Simulation summary

Compound; Space group; Functional; ħω_p (intraband, unscreened) [eV]; Minimum unscreened ħω_p over polarizations [eV]; Lowest plasmon energy ħω_pl [eV]; Solar absorptivity of the opaque material [%]; Visible light transmittance of a 10 nm film [%]; Energy width ΔE of the hyperbolic window [eV]
Sc6GaP2S3; No. 12; DFT (r2SCAN); 3.33; 3.10; 18.16; 55; 44; 0.00
ScNi2Ga3; No. 191; DFT (r2SCAN); 4.84; 4.70; 15.41; 45; 27; 0.00